Computed values

formula  space group  theory  result
AlBN2  P3m1  r2SCAN  unit cell volume 32.87 Å³; number of formula units Z 1
Al6Cu5Ag  Pmmm  MACE-MPA-0 (machine-learned potential)  unit cell volume 167.6 Å³; number of atoms in the cell 12; volume per atom 13.97 Å³
S3Cl  P-1  r2SCAN+D4  unit cell volume (8 atoms) 208.4 Å³; volume per atom 26.05 Å³
NiCaSi  Pnma  r2SCAN  unit cell volume 203.3 Å³; number of atoms in the cell 12
Ag4V  C2/m  HSE06  unit cell volume (Z = 2) 175.8 Å³
PtPd3S8  C2/m  PET-OMat-S (machine-learned potential)  unit cell volume (Z = 2) 432.1 Å³
Pd6AuSn  P-6m2  PBEsol  unit cell volume 123.3 Å³; number of atoms in the cell 8; volume per atom 15.42 Å³
AgFe2LiO6  R32  PBEsol  unit cell volume (hexagonal axes) 280.1 Å³; number of formula units Z 3; volume per atom 9.336 Å³
KMnO2  C2/m  r2SCAN  unit cell volume (Z = 4) 216.6 Å³; volume per atom 13.54 Å³
Cu2Al2SSe3  C2  PET-OMAD-S+D3(BJ) (machine-learned potential)  unit cell volume 316.5 Å³; number of formula units Z 2; volume per atom 19.78 Å³
Al4GeHfO10  Amm2  PBEsol  unit cell volume (32 atoms) 336.1 Å³
NiFeMnB  I-4  PBE  unit cell volume (Z = 8) 299.5 Å³
NiTa4C4  I4/m  PBEsol  unit cell volume (Z = 2) 211.3 Å³
Ta2MgO6  Pbcn  r2SCAN  unit cell volume (36 atoms) 415.8 Å³; volume per atom 11.55 Å³
CaTi2SnO6  Amm2  r2SCAN+rVV10  unit cell volume (Z = 2) 252.0 Å³
MgLi2Cl4  Fd-3m  r2SCAN+rVV10  unit cell volume (Z = 8) 1126 Å³; volume per atom 20.10 Å³
layered LiCoO2  R-3m  HSE06+D3  unit cell volume (hexagonal axes) 91.68 Å³; number of atoms in the cell 12
SiPN3  Pna21  r2SCAN  unit cell volume (Z = 4) 223.8 Å³; volume per atom 11.19 Å³
InGa2BAs4  Pm  GFN1-xTB (tight binding)  unit cell volume (Z = 1) 169.4 Å³; volume per atom 21.17 Å³
Mn3NiKO8  R-3m  r2SCAN+U  unit cell volume (hexagonal axes) 553.8 Å³; number of atoms in the cell 39
Al8NiSc2  P4/mmm  r2SCAN  unit cell volume 180.7 Å³; number of formula units Z 1
Ir2VTaO8  Immm  PET-OMat-S (machine-learned potential)  unit cell volume (24 atoms) 271.0 Å³
Zn5HgSTe3Se2  Pm  LDA  unit cell volume 296.6 Å³; number of formula units Z 1
MnAg2Se3S  P21/c  r2SCAN+rVV10  unit cell volume (Z = 8) 1163 Å³
C16H34N6O4S2  P-1  r2SCAN+rVV10  unit cell volume (Z = 1) 522.0 Å³; volume per atom 8.420 Å³
bcc Ag  -  PBEsol  unit cell volume 33.93 Å³; number of atoms in the cell 2
PbSi5Ge6  Cm  PBEsol  unit cell volume 543.0 Å³; number of atoms in the cell 24
TaNbMo3  R3m  r2SCAN  unit cell volume (hexagonal axes, Z = 3) 248.0 Å³
NiGe  P213  PBE  unit cell volume 106.1 Å³; number of atoms in the cell 8; volume per atom 13.27 Å³
InO  I4/mmm  r2SCAN  unit cell volume (Z = 4) 145.7 Å³
orthorhombic MnTbO3  -  r2SCAN+U  unit cell volume (Z = 4) 228.8 Å³
SnIn2Cu4Sb  Pm  HSE06  unit cell volume (8 atoms) 146.9 Å³